La<sub>2</sub>Ti<sub>2</sub>O<sub>5</sub>Se<sub>2</sub> [C2/m, no. 12], evaluated at temperature T = 300 K
functional: DFT (r2SCAN)
median mean free path of heat-carrying phonons: 15 nm
median group velocity of heat-carrying phonons: 2.7 km s⁻¹
median lifetime of heat-carrying phonons: 5.0 ps

yttrium disulfide (YS<sub>2</sub>) [C2/m, no. 12], evaluated at temperature T = 300 K
functional: DFT (r2SCAN)
median mean free path of heat-carrying phonons: 36 nm
median group velocity of heat-carrying phonons: 2.8 km s⁻¹
median lifetime of heat-carrying phonons: 11 ps

cobalt gold fluoride CoAuF<sub>6</sub> [P-1, no. 2], evaluated at temperature T = 300 K
functional: r2SCAN+U+rVV10
median mean free path of heat-carrying phonons: 12 nm
median group velocity of heat-carrying phonons: 2.3 km s⁻¹
median lifetime of heat-carrying phonons: 5.0 ps

cesium palladium antimonide Cs<sub>2</sub>PdSb<sub>2</sub> [Cmcm, no. 63], evaluated at temperature T = 300 K
functional: r2SCAN+rVV10
median mean free path of heat-carrying phonons: 4.6 nm
median group velocity of heat-carrying phonons: 1.2 km s⁻¹
median lifetime of heat-carrying phonons: 4.1 ps

Be<sub>2</sub>SnSiAs<sub>4</sub> [I-4, no. 82], evaluated at temperature T = 300 K
functional: DFT (r2SCAN)
median mean free path of heat-carrying phonons: 330 nm
median group velocity of heat-carrying phonons: 2.7 km s⁻¹
median lifetime of heat-carrying phonons: 110 ps

Al<sub>5</sub>C<sub>3</sub>N [P6<sub>3</sub>/mmc, no. 194], evaluated at temperature T = 300 K
functional: DFT (r2SCAN)
median mean free path of heat-carrying phonons: 29 nm
median group velocity of heat-carrying phonons: 5.4 km s⁻¹
median lifetime of heat-carrying phonons: 5.5 ps

silver magnesium tungsten oxide AgMg<sub>2</sub>WO<sub>6</sub> [P1, no. 1], evaluated at temperature T = 300 K
functional: DFT (r2SCAN)
median mean free path of heat-carrying phonons: 31 nm
median group velocity of heat-carrying phonons: 2.9 km s⁻¹
median lifetime of heat-carrying phonons: 8.7 ps

barium tin phosphide Ba<sub>3</sub>SnP<sub>3</sub> [P2<sub>1</sub>/c, no. 14], evaluated at temperature T = 300 K
functional: r2SCAN+rVV10
median mean free path of heat-carrying phonons: 26 nm
median group velocity of heat-carrying phonons: 1.9 km s⁻¹
median lifetime of heat-carrying phonons: 11 ps

Li<sub>3</sub>Sc(BO<sub>3</sub>)<sub>2</sub> [P2<sub>1</sub>/c, no. 14], evaluated at temperature T = 600 K
functional: DFT (r2SCAN)
median mean free path of heat-carrying phonons: 12 nm
median group velocity of heat-carrying phonons: 4.0 km s⁻¹
median lifetime of heat-carrying phonons: 2.5 ps

iron borate (FeBO<sub>3</sub>) [Pnma, no. 62], evaluated at temperature T = 300 K
functional: r2SCAN+U
median mean free path of heat-carrying phonons: 36 nm
median group velocity of heat-carrying phonons: 4.1 km s⁻¹
median lifetime of heat-carrying phonons: 6.8 ps

BaSi<sub>6</sub>ON<sub>8</sub> [Imm2, no. 44], evaluated at temperature T = 300 K
functional: DFT (r2SCAN)
median mean free path of heat-carrying phonons: 23 nm
median group velocity of heat-carrying phonons: 3.8 km s⁻¹
median lifetime of heat-carrying phonons: 6.1 ps

lithium hexafluorostannate (Li<sub>2</sub>SnF<sub>6</sub>) [P4<sub>2</sub>/mnm, no. 136], evaluated at temperature T = 300 K
functional: DFT (r2SCAN)
median mean free path of heat-carrying phonons: 7.8 nm
median group velocity of heat-carrying phonons: 2.3 km s⁻¹
median lifetime of heat-carrying phonons: 3.5 ps

rubidium manganese chloride Rb<sub>2</sub>MnCl<sub>6</sub> [Fm-3m, no. 225], evaluated at temperature T = 300 K
functional: r2SCAN+U+rVV10
median mean free path of heat-carrying phonons: 13 nm
median group velocity of heat-carrying phonons: 1.7 km s⁻¹
median lifetime of heat-carrying phonons: 6.7 ps

magnesium zinc fluoride Mg<sub>2</sub>ZnF<sub>6</sub> [P-3m1, no. 164], evaluated at temperature T = 300 K
functional: DFT (r2SCAN)
median mean free path of heat-carrying phonons: 21 nm
median group velocity of heat-carrying phonons: 2.8 km s⁻¹
median lifetime of heat-carrying phonons: 6.1 ps

alpha-zinc diphosphide [P4<sub>3</sub>2<sub>1</sub>2, no. 96], evaluated at temperature T = 300 K
functional: DFT (r2SCAN)
median mean free path of heat-carrying phonons: 400 nm
median group velocity of heat-carrying phonons: 3.2 km s⁻¹
median lifetime of heat-carrying phonons: 120 ps

PbGe(PO<sub>4</sub>)<sub>2</sub> [C2/c, no. 15], evaluated at temperature T = 300 K
functional: DFT (r2SCAN)
median mean free path of heat-carrying phonons: 2.1 nm
median group velocity of heat-carrying phonons: 2.0 km s⁻¹
median lifetime of heat-carrying phonons: 0.99 ps